SrTiSb (space group I4/mmm, tetragonal), (110) in-plane biaxial strain of +1%, no out-of-plane cell relaxation / DFT (r2SCAN) / min. optical phonon freq. at Γ (imag. as negative): 78.28 cm-1
ZnInGaGeN4 (space group Pm, monoclinic), lattice parameters set to ZnInGaSnN4 values / DFT (r2SCAN) / min. optical phonon freq. at Γ (imag. as negative): 108.7 cm-1
ordered CaIn1.5Ga0.5Te4 (space group Pm, monoclinic) / DFT (r2SCAN) / min. optical phonon freq. at Γ (imag. as negative): 24.03 cm-1
SrZrN2 (space group P4/nmm, tetragonal) / DFT (r2SCAN) / min. optical phonon freq. at Γ (imag. as negative): 81.44 cm-1 / isotropic average of the lattice thermal conductivity tensor at room temperature: 5.281 W/(m·K) / basal-plane (⊥ c) lattice thermal conductivity at room temperature: 5.714 W/(m·K) / κL along the c axis at room temperature: 4.417 W/(m·K) / directionally averaged lattice thermal conductivity at room temperature without isotope scattering: 5.306 W/(m·K)
Cd3HgTe4 (space group Pm) / DFT (r2SCAN) / min. optical phonon freq. at Γ (imag. as negative): 20.52 cm-1
Ta2AlB (space group P63/mmc, hexagonal) / hybrid DFT (HSE06) / min. optical phonon freq. at Γ (imag. as negative): 65.99 cm-1
MgPbSe2 (space group P4/mmm, tetragonal) / DFT-PBEsol / min. optical phonon freq. at Γ (imag. as negative): 44.68 cm-1
Y2CuO2 (space group I4/mmm) / DFT (r2SCAN) / min. optical phonon freq. at Γ (imag. as negative): 67.03 cm-1
Ga4AlN2As3 (space group R3m, rhombohedral), +0.5% (0001) biaxial strain / DFT (r2SCAN) / min. optical phonon freq. at Γ (imag. as negative): 49.86 cm-1
BaV2O6 (space group Pbam, orthorhombic), lattice parameters set to BaNb2O6 values / hybrid DFT (HSE06) / min. optical phonon freq. at Γ (imag. as negative): -501.8 cm-1
Ba2CaPbS4 (space group P2/m, monoclinic) / PET-OMat-S (machine-learned potential) / min. optical phonon freq. at Γ (imag. as negative): 42.36 cm-1
Sc2AlN3 (space group I4/mmm, tetragonal) / GAM / min. optical phonon freq. at Γ (imag. as negative): -78.16 cm-1
Ba2YTaO6 (space group P4/mmm, tetragonal) / MACE-MPA-0 (machine-learned potential) / min. optical phonon freq. at Γ (imag. as negative): -232.5 cm-1
CaHOF (space group R3m, rhombohedral), -0.8% (0001) biaxial strain / DFT (r2SCAN) / min. optical phonon freq. at Γ (imag. as negative): 248.9 cm-1 / relative permittivity εr (electronic contribution, averaged over directions): 2.180 / long-wavelength refractive index n∞ averaged over polarisation directions: 1.477
ScAl5N6 (space group P-4m2, tetragonal), +0.8% (110) biaxial strain / DFT-PBEsol / min. optical phonon freq. at Γ (imag. as negative): 119.5 cm-1 / isotropic average of the lattice thermal conductivity tensor at room temperature: 98.53 W/(m·K) / basal-plane (⊥ c) lattice thermal conductivity at room temperature: 125.6 W/(m·K) / κL along the c axis at room temperature: 44.36 W/(m·K) / directionally averaged lattice thermal conductivity at room temperature without isotope scattering: 98.62 W/(m·K)
Sn2ZrS2Se4 (space group P-3m1, trigonal) / r2SCAN+rVV10 / min. optical phonon freq. at Γ (imag. as negative): 18.47 cm-1
hexagonal close-packed Al, -1.6% uniaxial strain parallel to [0001] / DFT-PBEsol / min. optical phonon freq. at Γ (imag. as negative): 156.1 cm-1
Mo2GeSi3 (space group C2) / DFT-PBEsol / min. optical phonon freq. at Γ (imag. as negative): 139.9 cm-1
PdGaSn (space group F-43m), on the lattice of PdAlSn / hybrid DFT (HSE06) / min. optical phonon freq. at Γ (imag. as negative): 137.5 cm-1
Li7O2Cl3 (space group I4/mmm, tetragonal), at 6 GPa / DFT-PBEsol / min. optical phonon freq. at Γ (imag. as negative): 112.6 cm-1 / relative permittivity εr (electronic contribution, averaged over directions): 3.265 / long-wavelength refractive index n∞ averaged over polarisation directions: 1.807 / birefringence (ne − no): -0.004
PtCd5 (space group P-62m, hexagonal) / DFT-PBEsol / min. optical phonon freq. at Γ (imag. as negative): 69.90 cm-1 / phonon-induced electrical resistivity parallel to the basal plane at room temperature: 8.305 micro-ohm cm / c-axis electron-phonon resistivity at room temperature: 6.880 micro-ohm cm / EPC constant λ: 0.336 / electron mean free path at room temperature: 14.36 nm
NaCaBi (space group F-43m, cubic) / DFT-PBEsol / min. optical phonon freq. at Γ (imag. as negative): 138.7 cm-1 / birefringence (ne − no): 0.000
BaMg2Ag2 (space group I4/mmm, tetragonal) / PET-MAD-S 1.6 (machine-learned potential) / min. optical phonon freq. at Γ (imag. as negative): 84.56 cm-1
NbMoGe2Si2 (space group Amm2, orthorhombic) / DFT-PBEsol / min. optical phonon freq. at Γ (imag. as negative): 141.4 cm-1